Q: What does r2SCAN give for Sr6HoScB6O18 in R-3?
A: The Froehlich coupling parameter of the electron polaron is 6.23 and the average energy of the polar longitudinal-optic modes is 56 meV.

Task: estimate the r2SCAN result for MgBe2Se3 in Cc.
Answer: Froehlich coupling parameter of the electron polaron 0.638, electron polaron binding energy 36 meV, polaronic electron mass 0.42 mₑ, Frohlich coupling strength for holes 0.949, polaronic binding energy of a hole 53 meV and average energy of the polar longitudinal-optic modes 55 meV